Simulation summary

We ran DFT-PBE on ordered RbI0.25Cl0.75 (space group Pm-3m) and found that its unit cell volume is 336.3 Å³ and its number of atoms in the cell is 8.
We ran r2SCAN+rVV10 on Na2ZrCl6 (space group P2_1/c) and found that its unit cell volume (Z = 2) is 439.0 Å³.
When GeSc2Se2Te2 (space group I-4m2) is calculated with DFT-PBE, the unit cell volume (14 atoms) is 368.8 Å³ and the volume per atom is 26.34 Å³.
We ran r2SCAN+rVV10 on SnPtS2Se2 (space group P3m1) and found that its unit cell volume is 270.3 Å³ and its number of atoms in the cell is 12.
When FeRh4Ga3 (space group P4/mmm) is calculated with DFT-r2SCAN, the unit cell volume is 107.7 Å³ and the number of atoms in the cell is 8.
We ran DFT-PBE on PbTi2SnS6 (space group P4/mmm) and found that its unit cell volume (10 atoms) is 215.5 Å³.
When Fe5PtPd4 (space group P4/mmm) is calculated with DFT-PBEsol, the unit cell volume (10 atoms) is 132.5 Å³.
When Ba2SbBr (space group R-3m) is calculated with DFT-PBEsol, the unit cell volume (hexagonal axes) is 485.5 Å³ and the number of atoms in the cell is 12.
When Sc2PdAg (space group Immm) is calculated with DFT-PBEsol, the unit cell volume is 146.8 Å³ and the number of formula units Z is 2.
We ran DFT (LDA) on AlNbO4 (space group Cmmm) and found that its unit cell volume (12 atoms) is 121.0 Å³.
We ran DFT-PBEsol on AuInO2 (space group R-3m) and found that its unit cell volume (hexagonal axes, 12 atoms) is 176.0 Å³.
When Cd4ZnSe2S3 (space group P1) is calculated with DFT-PBEsol, the unit cell volume is 248.3 Å³ and the number of formula units Z is 1.